* Re in contact with AlGaAs2(110): r2SCAN with HSE06 band edges (remark: this method failed a lab check: a barrier's change between two contacts on one III–V crystal; this method failed a lab check: a barrier's change between two nitrides or other such compounds on Si or Ge) n-type SBH 0.61 eV, p-type SBH 1.13 eV
* Sn4Te5 in P-3m1: HSE06 hybrid DFT calculated Eg (with SOC) 0.00 eV
* AlCu5Pd4 in P-1: r2SCAN meta-GGA imaginary dielectric function ε2 (interband only) at 3 eV 9.4, imaginary dielectric function ε2 (interband only) at 5 eV 5.1
* BaSmCl5 in C2/c: HSE06 hybrid DFT (remark: 4f levels left out) calculated band gap 5.3 eV
* 2H-CuAlO2 in P63/mmc, Si on Al's site, in the growth that favours it most: r2SCAN with HSE06 band edges defect formation energy at mid-gap 2.03 eV
* wurtzite GaN in P63mc, Ca on Ga's site next to Si on Ga's site: HSE06 hybrid DFT pairing energy (p-type limit, EF = Ev, positive = bound) 0.35 eV, pairing energy (EF = Ev + Eg/2, positive = bound) 0.66 eV, pairing energy (n-type limit, EF = Ec, positive = bound) 0.66 eV, pairing energy (neutral defects, positive = bound) 3.37 eV
* dimagnesium silicate (Mg2SiO4) in Cmc2_1, Sc-on-Mg substitution (Sc_Mg) (4-fold site), 1 in every 12 substituted: r2SCAN meta-GGA net magnetic moment of the simulation cell (spin only) 0.958 Bohr magnetons, largest local magnetic moment (spin contribution) 0.580 Bohr magnetons
* CrPO4F in P-1: r2SCAN+U volume magnetization μ0M 0.29 T
* Y3SrTe3I2 in P3m1: r2SCAN+rVV10 calculated band gap 0.0 eV
* octalithium stannate (Li8SnO6) in R-3: r2SCAN meta-GGA bulk-to-shear modulus ratio 1.50, longitudinal sound velocity 7.52 km s⁻¹, transverse speed of sound 4.47 km s⁻¹, average speed of sound 4.94 km s⁻¹, T_Debye 716 K, lower limit of lattice thermal conductivity 2.2 W/(m K)
* CrBiGeO5 in P-1: r2SCAN+U shear elastic modulus 64.1 GPa, Young's modulus E 162 GPa, Poisson ratio (ν) 0.27, ρ 7.07 g/cm³, bulk modulus 109 GPa, universal anisotropy index A^U 1.1
* ordered Sn0.5Ge0.5Se2 in I-4: HSE06 hybrid DFT calculated min. direct gap 2.22 eV